Computed values

MnAl2 (I4/mmm) | DFT-PBEsol | unit-cell volume (Z = 2): 78.12 Å³
Ca2TiPbO6 (Fm-3m) | rSCAN | unit cell volume (40 atoms): 520.3 Å³
MgPSe (Pmn21) | DFT-PBEsol | conventional cell volume (6 atoms): 123.2 Å³ | volume per atom: 20.54 Å³
PbSi5N8 (Pm) | PET-MAD-S 1.6 (machine-learned potential) | unit cell volume (14 atoms): 159.7 Å³
RbC4O3SF9 (P21/c) | r²SCAN+rVV10 | volume of the unit cell (Z = 4): 928.1 Å³
trirutile cobalt antimonate | PBE+D3 (remark: D3 may have made this false) | volume of the conventional unit cell (18 atoms): 209.2 Å³ | volume per atom: 11.62 Å³
La2Cu2O5 (C2/m) | DFT (r2SCAN) | volume of the unit cell (Z = 2): 252.5 Å³ | volume per atom: 14.03 Å³
Ga3Al2P2Sb3 (Cm) | DFT-PBEsol | unit cell volume (20 atoms): 500.9 Å³
Sr2Ti2Bi2OF2 (I4/mmm) | DFT (r2SCAN) | unit cell volume: 366.1 Å³ | number of formula units Z: 2
Sc2PdAl3 (R-3m) | HSE12s | conventional cell volume (hexagonal axes, 18 atoms): 315.5 Å³
Li2MgUS4 (P2/m) | DFT (r2SCAN) | cell volume V: 155.4 Å³ | number of atoms in the cell: 8
YCr2Mn10 (Cmcm) | DFT (r2SCAN) | unit-cell volume (52 atoms): 839.3 Å³ | volume per atom: 16.14 Å³
ScAlIn2O6 (R3) | MACE-MPA-0 (machine-learned potential) | unit-cell volume (hexagonal axes, Z = 3): 349.9 Å³
Hf4W2C3P3 (C2/c) | DFT (r2SCAN) | conventional cell volume: 676.8 Å³ | number of atoms in the cell: 48
TiFe4Co5 (P4/m) | DFT (r2SCAN) | unit cell volume (10 atoms): 118.1 Å³ | volume per atom: 11.81 Å³
Mg2Li3NiIn2 (P-4m2) | DFT-PBEsol | unit cell volume: 133.9 Å³ | number of formula units Z: 1 | volume per atom: 16.74 Å³
AlB7N8 (Pmm2) | GFN1-xTB (tight binding) (remark: doubtful: it relaxed to a cell whose proportions differ from the given one's by over 8%) | unit cell volume: 171.0 Å³ | number of formula units Z: 1
RhAl2 (P4/mmm) | revPBE | unit cell volume: 51.88 Å³ | number of formula units Z: 1
antiperovskite Sc3InC (Pm-3m) | SevenNet-l3i5 (machine-learned potential) | conventional cell volume (Z = 1): 94.67 Å³
ScNbSi (P4/nmm) | MACE-MPA-0 (machine-learned potential) | unit cell volume (Z = 2): 110.2 Å³
Rh3AsP (I2_12_12_1) | r²SCAN+rVV10+SOC | volume of the conventional unit cell: 289.9 Å³ | number of atoms in the cell: 20 | volume per atom: 14.50 Å³
zirconia (ZrO2) (Pbcn) | MACE-MPA-0 (machine-learned potential) | cell volume V (Z = 12): 477.2 Å³
cubic Laves phase TiCr2 | hybrid DFT (HSE06) | volume of the conventional unit cell: 311.3 Å³ | number of formula units Z: 8
FeNi3H (Pm-3m) | DFT (r2SCAN) | unit cell volume (Z = 1): 45.70 Å³
HgZnS2 (P3m1) | TPSS | volume of the conventional unit cell: 464.0 Å³ | number of formula units Z: 5
ordered Ba0.5Sr0.5 (P2_1/m) | DFT (r2SCAN) | cell volume V: 244.2 Å³ | number of atoms in the cell: 4
Ca3BCNBr2 (Pnma) | DFT (r2SCAN) | conventional cell volume: 641.9 Å³ | number of formula units Z: 4
K2SrNi2S4 (C2/m) | MACE-MPA-0 (machine-learned potential) | unit cell volume: 451.7 Å³ | number of atoms in the cell: 18 | volume per atom: 25.09 Å³
Sr3Cr2O6 (I4/mmm) | rigid-ion Morse (force field) | unit cell volume (22 atoms): 311.1 Å³
PtAu (P-3m1) | DFT (LDA) | conventional cell volume: 63.24 Å³ | number of formula units Z: 2
NiAgCu2Al2 (P4mm) | DFT-PBE | volume of the unit cell: 81.06 Å³ | number of atoms in the cell: 6
SrCa3Pd (Pm-3m) | DFT-PBEsol | cell volume (Z = 1): 182.4 Å³